DFT results

crystal, symmetry, method, remark, result
VP, I41md, PET-OMat-S (machine-learned potential), -, unit-cell volume 106.6 Å³; number of atoms in the cell 8; volume per atom 13.33 Å³
ScAlO3, R-3, rigid-ion Morse (force field), -, unit-cell volume (hexagonal axes) 301.2 Å³; number of atoms in the cell 30; volume per atom 10.04 Å³
Pd2Si3, P-3m1, SevenNet-l3i5 (machine-learned potential), doubtful: it relaxed to a cell whose proportions differ from the given one's by over 8%, unit-cell volume 79.57 Å³; number of atoms in the cell 5
Hf2SnS4Te2, P3m1, r2SCAN+D3(BJ), -, unit-cell volume 228.1 Å³; number of atoms in the cell 9
Cr2CN, P-6m2, PET-OMat-S (machine-learned potential), -, unit-cell volume (Z = 2) 65.40 Å³
GdRu3Si2, P6/mmm, DFT-r2SCAN, -, unit-cell volume (6 atoms) 96.54 Å³
Mn3CoSn8, P422, BEEF-vdW, doubtful, unit-cell volume (12 atoms) 247.9 Å³
ScInO3, P6_3/mmc, DFT-PBEsol, -, unit-cell volume (Z = 2) 127.8 Å³
wolframite-type FeVO4, P2/c, r2SCAN+U, -, unit-cell volume (12 atoms) 119.0 Å³
Rh13Al2, P-1, DFT-r2SCAN, -, unit-cell volume 205.5 Å³; number of formula units Z 1; volume per atom 13.70 Å³
PdAuIn4, P4/mmm, DFT-r2SCAN, -, unit-cell volume (Z = 1) 135.6 Å³
La2NiTcO6, P21/c, r2SCAN+U, -, unit-cell volume 249.6 Å³; number of formula units Z 2
MnSn2F6, Ccc2, DFT-r2SCAN, -, unit-cell volume 552.2 Å³; number of formula units Z 4; volume per atom 15.34 Å³
Tl5PS4Cl2, Amm2, r2SCAN+rVV10, -, unit-cell volume 682.3 Å³; number of atoms in the cell 24
fcc Fe23B6, -, DFT-r2SCAN, -, unit-cell volume (Z = 4) 1213 Å³
ottemannite Sn2S3, -, LAK, -, unit-cell volume (Z = 4) 526.8 Å³
CdGa2PbAs4, I-42m, DFT-PBEsol, -, unit-cell volume (Z = 2) 414.1 Å³; volume per atom 25.88 Å³
Sc3CPb, Pm-3m, PET-OMAD-S (machine-learned potential), -, unit-cell volume (Z = 1) 91.45 Å³; volume per atom 18.29 Å³
Mg3ZnO4, P-6m2, PET-MAD-S 1.6 (machine-learned potential), -, unit-cell volume 88.43 Å³; number of formula units Z 1
TaRu6In5, Cmmm, DFT-r2SCAN, -, unit-cell volume 389.3 Å³; number of atoms in the cell 24
La2TeSeH2, P-6m2, DFT-PBEsol, -, unit-cell volume 123.0 Å³; number of formula units Z 1
WAu4, R-3m, PET-OMat-S (machine-learned potential), -, unit-cell volume (hexagonal axes) 261.4 Å³; number of atoms in the cell 15
russellite Bi2WO6, -, DFT-r2SCAN, -, unit-cell volume 499.7 Å³; number of formula units Z 4
Ta6Nb6PdPt3, R3, DFT-PBEsol, -, "unit-cell volume (hexagonal axes, 48 atoms) 811.3 Å³"